compound, space group, method, result
tetragonal SnSiGe2, "P-4m2, no. 115", PET-OMat-S (machine-learned potential), unit cell volume 102.8 Å³; number of atoms in the cell 4
Na2Tl3InI6, C2/m, r²SCAN+rVV10, unit cell volume 929.0 Å³; number of formula units Z 2
monoclinic LiSr3OsO6, "C2/c, no. 15", r2SCAN, unit cell volume 645.5 Å³; number of formula units Z 4; volume per atom 14.67 Å³
cubic Ir2ZnAl, "Fm-3m, no. 225", PBEsol, unit cell volume (16 atoms) 213.6 Å³
hexagonal KP4O6Cl, "P6/mmm, no. 191", rev-vdW-DF2, unit cell volume (12 atoms) 183.1 Å³; volume per atom 15.26 Å³
trigonal IrCu4Al3, "P3m1, no. 156", PBEsol, unit cell volume (Z = 1) 105.8 Å³; volume per atom 13.23 Å³
TaVS5, C2/m, PBE, unit cell volume 789.1 Å³; number of formula units Z 4; volume per atom 28.18 Å³
monoclinic SnGeO4, "P2_1/c, no. 14", SevenNet-0 (machine-learned potential), unit cell volume 133.1 Å³; number of atoms in the cell 12
orthorhombic MgCdCu4O6, "Pmm2, no. 25", HSE03, unit cell volume (12 atoms) 131.3 Å³
tetragonal TaNb4, "I4/m, no. 87", MACE-MPA-0 (machine-learned potential), unit cell volume 182.9 Å³; number of atoms in the cell 10
rutile titanium dioxide, "P4_2/mnm, no. 136", rigid-ion Morse (force field), unit cell volume (Z = 2) 62.80 Å³; volume per atom 10.47 Å³
Ruddlesden-Popper Sr2SnO4, I4/mmm, CHGNet 0.3.0 (machine-learned potential), unit cell volume 215.0 Å³; number of formula units Z 2
LaFeSiO5, C2/c, r2SCAN, unit cell volume (Z = 4) 388.5 Å³; volume per atom 12.14 Å³
cubic Li2AgSn, "Fm-3m, no. 225", PBEsol, unit cell volume (16 atoms) 263.6 Å³
Mg4HfZr3Ni8, I4/mmm, r2SCAN, unit cell volume (32 atoms) 478.7 Å³
chalcopyrite cadmium tin phosphide, -, r²SCANh, unit cell volume (16 atoms) 405.6 Å³; volume per atom 25.35 Å³
monoclinic HfZrBr8, "P2, no. 3", optB88-vdW, unit cell volume (10 atoms) 320.6 Å³
cubic MgCd3Te4, "P-43m, no. 215", LDA, unit cell volume 264.5 Å³; number of formula units Z 1
MgZrPd2, P63/mmc, r²SCAN+SOC, unit cell volume (Z = 2) 142.9 Å³; volume per atom 17.86 Å³
tetragonal CaNi4SiP2, "P4/mmm, no. 123", HSE06, unit cell volume (Z = 1) 106.1 Å³
rhombohedral MgCdZnO3, "R3m, no. 160", HSEsol, "unit cell volume (hexagonal axes, Z = 3) 232.5 Å³"
tetragonal LaCoAl5, "P4/mmm, no. 123", optB88-vdW, unit cell volume 132.8 Å³; number of formula units Z 1; volume per atom 18.97 Å³
orthorhombic InGaTe2, "I222, no. 23", PBE, unit cell volume 500.0 Å³; number of formula units Z 4
rhombohedral CsBaN3O6, "R3, no. 146", r²SCAN-L, "unit cell volume (hexagonal axes, Z = 3) 611.3 Å³; volume per atom 18.53 Å³"